{"formula": "AlSiSe", "sg": "#166", "xc": "r²SCAN with spin–orbit coupling", "n_i at 900 K [cm⁻³]": 2e+16}
{"formula": "TmMgGa", "sg": "#189", "xc": "r²SCAN with spin–orbit coupling", "remark": "The undoped crystal's own electrons and holes change the coefficient by 10 μV/K or more up to 10²⁰ per cm³ at 300 K, up to 10²¹ at 600 K and up to 10²¹ at 900 K, and the second set's often at heavier doping and lower temperature too. Those values, of which some even have their sign reversed, hang on the overlap, and on giving electrons and holes the same relaxation time. r2SCAN can close a real gap. In the DFT code and without spin-orbit coupling, HSE06 gives these bands no gap", "n_i at 300 K [cm⁻³]": 3.2e+20, "n_i at 600 K [cm⁻³]": 3.7e+20, "n_i at 900 K [cm⁻³]": 4.7e+20}
{"formula": "BaAgAuSiTe4", "sg": "#5", "xc": "r²SCAN with spin–orbit coupling", "remark": "The undoped crystal's own electrons and holes change the coefficient by 10 μV/K or more up to 10¹⁸ per cm³ at 300 K, up to 10¹⁹ at 600 K and up to 10¹⁹ at 900 K, and the second set's often at heavier doping and lower temperature too. Those values hang on the gap, and on giving electrons and holes the same relaxation time. r2SCAN usually makes a gap too narrow. HSE06 gives these bands a gap of 0.44 eV", "n_i at 300 K [cm⁻³]": 1.3e+17, "n_i at 600 K [cm⁻³]": 3.7e+18, "n_i at 900 K [cm⁻³]": 1.4e+19}
{"formula": "Sn3As4", "sg": "#215", "xc": "r²SCAN with spin–orbit coupling", "remark": "The undoped crystal's own electrons and holes change the coefficient by 10 μV/K or more up to 10¹⁹ per cm³ at 900 K, and the second set's often at heavier doping and lower temperature too. Those values hang on the gap, and on giving electrons and holes the same relaxation time. r2SCAN usually makes a gap too narrow. HSE06 gives these bands a gap of 1.09 eV", "n_i at 600 K [cm⁻³]": 3e+16, "n_i at 900 K [cm⁻³]": 9e+17}
{"formula": "antiperovskite Ca3SnO", "sg": "Pm-3m", "xc": "r²SCAN with spin–orbit coupling", "remark": "The undoped crystal's own electrons and holes change the coefficient by 10 μV/K or more up to 10¹⁸ per cm³ at 300 K, up to 10¹⁹ at 600 K and up to 10¹⁹ at 900 K, and the second set's often at heavier doping and lower temperature too. Those values hang on the gap, and on giving electrons and holes the same relaxation time. r2SCAN usually makes a gap too narrow. HSE06 gives these bands a gap of 0.23 eV", "n_i at 300 K [cm⁻³]": 8.3e+17, "n_i at 600 K [cm⁻³]": 4.7e+18, "n_i at 900 K [cm⁻³]": 1.3e+19}
{"formula": "Cs2Pd3S4", "sg": "#69", "xc": "r²SCAN with spin–orbit coupling", "remark": "The undoped crystal's own electrons and holes change the coefficient by 10 μV/K or more up to 10¹⁸ per cm³ at 900 K, and the second set's often at heavier doping and lower temperature too. Those values hang on the gap, and on giving electrons and holes the same relaxation time. r2SCAN usually makes a gap too narrow. HSE06 gives these bands a gap of 2.35 eV", "n_i at 900 K [cm⁻³]": 9.7e+16}
{"formula": "Ba6TeSe2S3", "sg": "#12", "xc": "r²SCAN with spin–orbit coupling", "n_i at 900 K [cm⁻³]": 5.4e+14}
{"formula": "half-Heusler TiCoSb", "sg": "F-43m", "xc": "HSE06 with spin–orbit coupling", "n_i at 900 K [cm⁻³]": 9.5e+16}
{"formula": "LiYSe2", "sg": "R-3m", "xc": "r²SCAN with spin–orbit coupling", "n_i at 900 K [cm⁻³]": 1e+15}
{"formula": "Sr4SbPO", "sg": "#107", "xc": "r²SCAN with spin–orbit coupling", "n_i at 900 K [cm⁻³]": 9.6e+15}
{"formula": "Cu2ZnSnS4 (CZTS)", "sg": "#112", "xc": "r²SCAN with spin–orbit coupling", "remark": "The undoped crystal's own electrons and holes change the coefficient by 10 μV/K or more up to 10¹⁸ per cm³ at 600 K and up to 10¹⁹ at 900 K, and the second set's often at heavier doping and lower temperature too. Those values, of which some even have their sign reversed, hang on the gap, and on giving electrons and holes the same relaxation time. r2SCAN usually makes a gap too narrow. HSE06 gives these bands a gap of 1.28 eV", "n_i at 300 K [cm⁻³]": 9.8e+14, "n_i at 600 K [cm⁻³]": 3.1e+17, "n_i at 900 K [cm⁻³]": 3.1e+18}
{"formula": "BaCa2Bi2", "sg": "P-3m1", "xc": "r²SCAN with spin–orbit coupling", "remark": "The undoped crystal's own electrons and holes change the coefficient by 10 μV/K or more up to 10¹⁸ per cm³ at 900 K, and the second set's often at heavier doping and lower temperature too. Those values hang on the gap, and on giving electrons and holes the same relaxation time. r2SCAN usually makes a gap too narrow. HSE06 gives these bands a gap of 1.18 eV", "n_i at 600 K [cm⁻³]": 3.9e+15, "n_i at 900 K [cm⁻³]": 2.8e+17}